Crystal; Space group; Case; Theory; Heat of solution of Co [eV]; Heat of solution of Co at saturation [eV]; Change of volume by one atom of Co [Å³]
Sc3Si5; P-62m; dilute Co solute; DFT-r2SCAN; -0.52; 0.68; -1.1